DFT results

* rhombohedral CdCS3 (R-3c, No. 167): GGA-PBE modulus of rigidity (Hill average) 15.75 GPa, Young's modulus (Voigt–Reuss–Hill average) 42.42 GPa, c11 87.03 GPa, c12 43.80 GPa, c13 32.56 GPa
* CuMn2Se3 (Cmc21): r²SCAN+rVV10 density 4.95 g/cm³, energy relative to competing phases 63 meV per atom, atomisation energy per atom 3.82 eV per atom, DOS(EF) 0.33 per eV per atom
* cubic In3TaS4 (I-43m, No. 217): GGA-PBE volume per atom 28.7 A^3/atom
* hexagonal TaN (tantalum mononitride) (P63/mmc, No. 194): GGA-PBEsol wavenumber of the lowest-lying optical phonon at the Brillouin zone centre (negative if imaginary) 121.8 cm⁻¹, phonon-limited basal-plane resistivity at 300 K 24.13 μΩ-cm, ρc (phonon-limited, 300 K) 15.60 μΩ-cm, electron-phonon coupling strength λ 0.183, conduction-electron mean free path at 300 K 15.27 nm [experiment: TaN (phase not stated): resistivity = 135 μΩ cm (298 K), resistivity = 128 μΩ cm (293 K)]
* beta-tin elemental silicon: PBEsol+SOC N(E) within ~0.2 eV of EF 0.353 states/eV per atom, Fermi velocity averaged over the Fermi surface 12.82 10⁵ m/s
* CsPO2F2 (Pnma): r²SCAN0 calculated Eg 8.47 eV
* NbV4C4 (I4/m): r²SCAN volume per atom 10.3 A^3/atom
* monoclinic LaLuW2N6 (Pc, No. 7): r²SCAN+rVV10 (remark: without LO-TO splitting) top zone-centre optical mode 978 cm⁻¹
* NaPdIn4 (Pmma): a learned potential, quasi-harmonic to first order, on a structure that the potential relaxed and DFT didn't average linear thermal expansion coefficient at 300 K (machine-learning potential) 24.0 ppm/°C, average Grüneisen parameter at 300 K from a machine-learning potential 2.08, thermal pressure coefficient at 300 K from a machine-learning potential 3.68 MPa/K, lattice thermal expansion coefficient (1/a)(da/dT) at 300 K with an ML potential 22.0 ppm/°C, coefficient of thermal expansion in the b direction at 300 K calculated with a machine learning interatomic potential 26.3 ppm/°C, axial thermal expansivity (1/c)(dc/dT) at 300 K from an ML potential 23.6 ppm/°C
* Ga2AlNAs2 (I-4m2), +2% biaxial strain in the (001) plane: r²SCAN volume per atom 18.9 A^3/atom
* cubic TiSiO4 (titanium orthosilicate) (F-43m, No. 216): GGA-PBEsol Debye temperature ΘD from the average sound velocity 453.2 K
* trigonal Mg2ZrI6 (P3m1, No. 156): r²SCAN+rVV10 heat of formation -1.13 eV per atom